{"compound": "BaCaIr₂O₈", "space_group": "C2", "method": "r2SCAN", "cell volume (24 atoms) [Å³]": 372.9}
{"compound": "K₃Na₂RbSb₂", "space_group": "P3m1", "method": "LDA", "cell volume (8 atoms) [Å³]": 283.3}
{"compound": "GeHf₂SiTi₂", "space_group": "P4mm", "method": "PBEsol", "cell volume [Å³]": 101.9, "number of formula units Z": 1, "volume per atom [Å³]": 16.98}
{"compound": "Ba3Sr3Zn2CdSn3", "space_group": "Imm2", "method": "HSE06", "cell volume (Z = 2) [Å³]": 840.1}
{"compound": "Ru₃Sc₂Ta", "space_group": "P4/mmm", "method": "LDA", "cell volume [Å³]": 92.57, "number of formula units Z": 1}
{"compound": "Ca2Al2O5", "space_group": "Pmna", "method": "r2SCAN", "cell volume [Å³]": 203.9, "number of formula units Z": 2}
{"compound": "YCrFeSi2", "space_group": "I-4m2", "method": "r2SCAN", "cell volume [Å³]": 158.5, "number of atoms in the cell": 10}
{"compound": "Pb2HfTiO6", "space_group": "R3m", "method": "PBEsol", "cell volume (hexagonal axes) [Å³]": 394.8, "number of atoms in the cell": 30, "volume per atom [Å³]": 13.16}
{"compound": "VS", "space_group": "P-6m2", "method": "PET-OMAD-S (machine-learned potential)", "cell volume (Z = 1) [Å³]": 25.40, "volume per atom [Å³]": 12.70}
{"compound": "HgSe₄Zn₃", "space_group": "P3m1", "method": "PBEsol", "cell volume [Å³]": 191.0, "number of formula units Z": 1, "volume per atom [Å³]": 23.87}
{"compound": "Mg₃S₄Zn", "space_group": "Pm3̄m", "method": "PET-OMAD-S+D3(BJ) (machine-learned potential)", "cell volume [Å³]": 131.1, "number of atoms in the cell": 8}
{"compound": "Ge₂Mg₂STe₃", "space_group": "P4/mmm", "method": "SevenNet-0 (machine-learned potential)", "cell volume [Å³]": 204.0, "number of formula units Z": 1, "volume per atom [Å³]": 25.50}
{"compound": "MoPd2", "space_group": "R-3m", "method": "PBEsol", "cell volume (hexagonal axes, 9 atoms) [Å³]": 132.6}
{"compound": "SnO2", "space_group": "Fd-3m", "method": "PET-OMat-S+D3(BJ) (machine-learned potential)", "cell volume [Å³]": 702.2, "number of formula units Z": 8, "volume per atom [Å³]": 29.26}
{"compound": "AlC₂MgW₄", "space_group": "P6̄m2", "method": "r2SCAN", "cell volume [Å³]": 109.1, "number of atoms in the cell": 8}
{"compound": "Li6AsP", "space_group": "Amm2", "method": "vdW-DF", "cell volume (16 atoms) [Å³]": 257.0}
{"compound": "Al₆Ge₂Ru", "space_group": "P6̄2m", "method": "PBEsol", "cell volume (9 atoms) [Å³]": 147.0, "volume per atom [Å³]": 16.33}
{"compound": "Sr3CaAu6Ag2", "space_group": "F222", "method": "CHGNet 0.3.0 (machine-learned potential)", "cell volume [Å³]": 1224, "number of formula units Z": 4, "volume per atom [Å³]": 25.49}
{"compound": "antiperovskite PPt₃Sr", "method": "r2SCAN", "cell volume (Z = 2) [Å³]": 184.3}
{"compound": "In₂O₈Zn₅", "space_group": "I4̄m2", "method": "HSE06", "cell volume [Å³]": 408.9, "number of formula units Z": 2, "volume per atom [Å³]": 13.63}
{"compound": "Cu₂HgSe₄Si", "space_group": "Pmn2₁", "method": "r2SCAN", "cell volume (16 atoms) [Å³]": 360.5, "volume per atom [Å³]": 22.53}
{"compound": "SSeZr", "space_group": "P3m1", "method": "rev-vdW-DF2", "cell volume (Z = 1) [Å³]": 71.30}
{"compound": "Ga₂GeNa₂S₆", "space_group": "Fdd2", "method": "MS2", "cell volume [Å³]": 2082, "number of atoms in the cell": 88, "volume per atom [Å³]": 23.66}
{"compound": "As₂CdCs₂Sr", "space_group": "P4̄m2", "method": "r2SCAN", "cell volume (6 atoms) [Å³]": 216.4}